Simulation summary

Within r2SCAN+rVV10, tetragonal CdCl$_6$GeSr (space group P4$_2$nm) is found to have a DOS effective mass m$_d$* of the conduction band of 3.6 m₀, a 300 K effective density of conduction-band states N$_C$ of 1.7e+20 cm⁻³, a spacing of the two lowest CBs of 0.32 eV, a m$_h$ of 2.1 m₀, a valence-band density-of-states effective mass of 11 m₀ and an effective density of states for holes at T = 300 K of 8.9e+20 cm⁻³.
monoclinic O$_8$PmS$_2$Tl (space group C2/m) was studied in r²SCAN, where its DOS effective mass m$_d$* of the conduction band equals 0.90 m₀, its 300 K effective density of conduction-band states N$_C$ equals 2.1e+19 cm⁻³, its spacing of the two lowest CBs equals 0.10 eV, its m$_h$ equals 3.5 m₀, its valence-band density-of-states effective mass equals 5.5 m₀ and its effective density of states for holes at T = 300 K equals 3.3e+20 cm⁻³.
Within r²SCAN, trigonal F$_6$KRbTc (space group P$\bar{3}$1c) is found to have a DOS effective mass m$_d$* of the conduction band of 27 m₀, a 300 K effective density of conduction-band states N$_C$ of 3.5e+21 cm⁻³, an E(next same-spin CB) − E(lowest CB) of 0.00 eV, an energy of the opposite-spin conduction band minimum above the CBM of 1.32 eV, a m$_h$ of 28 m₀ and a valence-band density-of-states effective mass of 16 m₀.
monoclinic BiLiO$_8$W$_2$ (space group P2/c) was studied in r²SCAN, where its DOS effective mass m$_d$* of the conduction band equals 3.4 m₀, its 300 K effective density of conduction-band states N$_C$ equals 1.6e+20 cm⁻³, its spacing of the two lowest CBs equals 0.03 eV, its m$_h$ equals 0.64 m₀, its valence-band density-of-states effective mass equals 0.68 m₀ and its effective density of states for holes at T = 300 K equals 1.4e+19 cm⁻³.
Within r²SCAN, tetragonal O$_8$SrTe$_3$ (space group P4$_2$/m) is found to have a DOS effective mass m$_d$* of the conduction band of 1.4 m₀, a 300 K effective density of conduction-band states N$_C$ of 4.2e+19 cm⁻³, a spacing of the two lowest CBs of 0.06 eV, a m$_h$ of 1.1 m₀, a valence-band density-of-states effective mass of 3.1 m₀ and an effective density of states for holes at T = 300 K of 1.4e+20 cm⁻³.
Within r²SCAN, orthorhombic ClHI$_2$K$_2$O$_6$ (space group Pca2$_1$) is found to have a DOS effective mass m$_d$* of the conduction band of 0.99 m₀, a 300 K effective density of conduction-band states N$_C$ of 2.5e+19 cm⁻³, a spacing of the two lowest CBs of 0.04 eV, a m$_h$ of 3.5 m₀, a valence-band density-of-states effective mass of 5.2 m₀ and an effective density of states for holes at T = 300 K of 2.9e+20 cm⁻³.
rhombohedral CaF$_6$Os (space group R$\bar{3}$) was studied in r²SCAN, where its DOS effective mass m$_d$* of the conduction band equals 28 m₀, its 300 K effective density of conduction-band states N$_C$ equals 3.6e+21 cm⁻³, its E(next same-spin CB) − E(lowest CB) equals 0.00 eV, its m$_h$ equals 37 m₀, its valence-band density-of-states effective mass equals 17 m₀ and its effective density of states for holes at T = 300 K equals 1.8e+21 cm⁻³.
tetragonal manganese(IV) fluoride (space group I4$_1$md) was studied in r2SCAN+U, where its DOS effective mass m$_d$* of the conduction band equals 4.9 m₀, its 300 K effective density of conduction-band states N$_C$ equals 2.7e+20 cm⁻³, its E(next same-spin CB) − E(lowest CB) equals 0.05 eV, its energy of the opposite-spin conduction band minimum above the CBM equals 1.11 eV, its m$_h$ equals 7.3 m₀ and its valence-band density-of-states effective mass equals 4.1 m₀.
Within r2SCAN+rVV10, trigonal CaPaS$_6$U (space group P$\bar{3}$1c) is found to have a DOS effective mass m$_d$* of the conduction band of 10 m₀, a 300 K effective density of conduction-band states N$_C$ of 7.9e+20 cm⁻³, an E(next same-spin CB) − E(lowest CB) of 0.00 eV, an energy of the opposite-spin conduction band minimum above the CBM of 0.45 eV, a valence-band density-of-states effective mass of 20 m₀ and an effective density of states for holes at T = 300 K of 2.3e+21 cm⁻³.
Within r2SCAN+rVV10, monoclinic C$_4$H$_{14}$N$_{12}$O$_2$ (space group P2$_1$/c) is found to have a DOS effective mass m$_d$* of the conduction band of 6.0 m₀, a 300 K effective density of conduction-band states N$_C$ of 3.7e+20 cm⁻³, a spacing of the two lowest CBs of 0.00 eV, a m$_h$ of 7.5 m₀, a valence-band density-of-states effective mass of 9.6 m₀ and an effective density of states for holes at T = 300 K of 7.5e+20 cm⁻³.
trigonal N$_8$O$_6$P$_6$Ra$_3$ (space group P$\bar{3}$) was studied in r²SCAN, where its DOS effective mass m$_d$* of the conduction band equals 0.47 m₀, its 300 K effective density of conduction-band states N$_C$ equals 8.2e+18 cm⁻³, its spacing of the two lowest CBs equals 0.47 eV, its m$_h$ equals 1.4 m₀, its valence-band density-of-states effective mass equals 3.2 m₀ and its effective density of states for holes at T = 300 K equals 1.4e+20 cm⁻³.
Within r2SCAN+rVV10, monoclinic Br$_8$Ge$_3$K$_2$ (space group C2/m) is found to have a DOS effective mass m$_d$* of the conduction band of 0.67 m₀, a 300 K effective density of conduction-band states N$_C$ of 1.4e+19 cm⁻³, a spacing of the two lowest CBs of 0.74 eV, a m$_h$ of 3.6 m₀, a valence-band density-of-states effective mass of 6.1 m₀ and an effective density of states for holes at T = 300 K of 3.7e+20 cm⁻³.
monoclinic dysprosium orthotantalate (space group C2/c) was studied in r²SCAN, where its DOS effective mass m$_d$* of the conduction band equals 3.2 m₀, its 300 K effective density of conduction-band states N$_C$ equals 1.4e+20 cm⁻³, its spacing of the two lowest CBs equals 0.05 eV, its m$_h$ equals 2.2 m₀, its valence-band density-of-states effective mass equals 2.7 m₀ and its effective density of states for holes at T = 300 K equals 1.1e+20 cm⁻³.
monoclinic Ni$_2$O$_4$Zn (space group Cm) was studied in r2SCAN+U, where its DOS effective mass m$_d$* of the conduction band equals 1.0 m₀, its 300 K effective density of conduction-band states N$_C$ equals 2.6e+19 cm⁻³, its E(next same-spin CB) − E(lowest CB) equals 0.21 eV, its energy of the opposite-spin conduction band minimum above the CBM equals 0.40 eV, its m$_h$ equals 3.2 m₀ and its valence-band density-of-states effective mass equals 2.6 m₀.
monoclinic LaTe$_6$Tl$_3$Y$_2$ (space group C2/m) was studied in r2SCAN+rVV10, where its DOS effective mass m$_d$* of the conduction band equals 2.4 m₀, its 300 K effective density of conduction-band states N$_C$ equals 9.2e+19 cm⁻³, its spacing of the two lowest CBs equals 0.03 eV, its m$_h$ equals 0.25 m₀, its valence-band density-of-states effective mass equals 0.24 m₀ and its effective density of states for holes at T = 300 K equals 3e+18 cm⁻³.
monoclinic CrNO$_5$Ta$_2$ (space group P2$_1$) was studied in r2SCAN+U, where its DOS effective mass m$_d$* of the conduction band equals 1.9 m₀, its 300 K effective density of conduction-band states N$_C$ equals 6.4e+19 cm⁻³, its E(next same-spin CB) − E(lowest CB) equals 0.48 eV, its m$_h$ equals 4.2 m₀, its valence-band density-of-states effective mass equals 7.5 m₀ and its effective density of states for holes at T = 300 K equals 5.2e+20 cm⁻³.